First-principles data

| formula | symmetry | theory | result |
|---|---|---|---|
| TaW4Mo4 | I4/mmm, #139 | GGA-PBEsol | volume of the unit cell 282.6 Å³; number of atoms in the cell 18; volume per atom 15.70 Å³ |
| La6Cu2SiGeSe14 | P3, #143 | GGA-PBEsol | volume of the unit cell 592.4 Å³; number of formula units Z 1; volume per atom 24.68 Å³ |
| Ti3W9Al4 | C2, #5 | GGA-PBE | conventional cell volume 502.6 Å³; number of atoms in the cell 32 |
| oxammite (C2H10N2O5) | - | r2SCAN+D3(BJ) | unit-cell volume (Z = 2) 298.7 Å³ |
| PtCoSi4 | R-3m, #166 | GGA-PBEsol | unit cell volume (hexagonal axes) 253.9 Å³; number of atoms in the cell 18 |
| bismuth monotelluride (BiTe) | Fm-3m, #225 | GGA-PBEsol | cell volume (Z = 4) 261.6 Å³ |
| Mg2AgAlS4 | I-42m | GGA-PBEsol | unit cell volume (Z = 2) 345.4 Å³ |
| GdPdSb | P63mc | r²SCAN | conventional cell volume 137.4 Å³; number of atoms in the cell 6 |
| Ag2InGaS4 | I-42m, #121 | GGA-PBEsol | unit cell volume (16 atoms) 357.2 Å³ |
| Cs2Cd2I5Br | I4/mmm, #139 | r²SCAN | unit-cell volume 826.7 Å³; number of formula units Z 2 |
| Ba3CoO4F | I4/mcm, #140 | PBE+U | volume of the unit cell (36 atoms) 624.2 Å³ |
| PBiO5 | C2/c, #15 | PET-OMat-S (machine-learned potential) | unit cell volume 406.2 Å³; number of formula units Z 4 |
| Sr2CaGaN3 | P4/mmm | r²SCAN | volume of the conventional unit cell (7 atoms) 128.8 Å³ |
| LiMgZnVO4 | P41, #76 | r2SCAN+U | unit cell volume 296.0 Å³; number of atoms in the cell 32 |
| Sr4HfO6 | R-3c, #167 | r²SCAN | volume of the unit cell (hexagonal axes, Z = 6) 1034 Å³ |
| Zr6RhBi2 | P-62m, #189 | r²SCAN | unit cell volume 203.1 Å³; number of atoms in the cell 9; volume per atom 22.57 Å³ |
| Cd4S2TeSe | I-42m, #121 | GGA-PBEsol | unit cell volume (16 atoms) 445.0 Å³ |
| CsZnBi2 | I4/mmm, #139 | r²SCAN | unit cell volume (16 atoms) 602.6 Å³ |
| (PBrCl2)(POCl3) | P-1, #2 | r2SCAN+D4 | cell volume V (18 atoms) 487.8 Å³ |
| Cd3ZnO4 | C2/m, #12 | r2SCAN+D4 | cell volume V 193.2 Å³; number of formula units Z 2; volume per atom 12.07 Å³ |
| RuSiO4 | Cmmm | BEEF-vdW | unit cell volume (12 atoms) 113.1 Å³ |
| Hf5Te4 | I4/m, #87 | GGA-PBEsol | unit cell volume 419.3 Å³; number of formula units Z 2 |
| Ru5Rh3 | Amm2, #38 | MACE-MPA-0 (machine-learned potential) | unit-cell volume 222.1 Å³; number of formula units Z 2 |
| Pd2InAl | P4/mmm | optB88-vdW | unit cell volume 66.52 Å³; number of formula units Z 1 |